mBJ gives γ-germanium nitride (-1.6% (110) biaxial strain) an average electron effective mass of 0.36 mₑ.
DFT (LDA) gives BaMgTe₂ (Cmcm) an average electron effective mass of 0.36 mₑ.
DFT-PBEsol predicts that KTl₂AlF₆ (Fm3̄m) has an average electron effective mass of 0.49 mₑ.
DFT-r2SCAN predicts that skutterudite Co₂Ge₃Te₃ (R3̄) has an average electron effective mass of 1.60 mₑ.
r2SCAN+rVV10 predicts that MgAtBr (C2/m) has an average electron effective mass of 0.23 mₑ.
r2SCAN+rVV10 gives C7H11LaN10O6 (I212121) an average electron effective mass of 15.00 mₑ.
DFT-r2SCAN gives neodymium gallium garnet (Nd₃Ga₅O₁₂) an average electron effective mass of 0.35 mₑ.
r2SCAN+rVV10 predicts that β-platinum(II) iodide has an average electron effective mass of 0.69 mₑ.
r2SCAN+rVV10 predicts that C₇H₅Cl₃O (P2₁/c) has an average electron effective mass of 6.80 mₑ.
DFT-PBEsol gives Sr₂Y₂AgAuSe₆ (Amm2) an average electron effective mass of 0.92 mₑ.
r2SCAN+rVV10+SOC gives C₄H₂₀Cl₆Ir₂O₆ (P1̄) (uniaxially strained by -1.5% along [100]) (remark: doubtful) an average electron effective mass of 3.96 mₑ.
r2SCAN+rVV10 gives potassium calcium bromide (Cmcm) an average electron effective mass of 0.80 mₑ.
optB88-vdW predicts that ordered Sr₂SBr₀.₅Cl₁.₅ (Cm) has an average electron effective mass of 0.33 mₑ.
r2SCAN+rVV10 gives Ra3PbS4 (Pmmm) an average electron effective mass of 0.32 mₑ.
DFT-r2SCAN predicts that ordered PbI₁.₅Br₀.₅ (P3̄m1) (constrained to the Ba₂I₃Br lattice) (remark: doubtful: two programs disagree under PBEsol) has an average electron effective mass of 0.64 mₑ.
r2SCAN+rVV10 gives C₄H₁₄F₄N₂Si (P2₁/c) an average electron effective mass of 1.30 mₑ.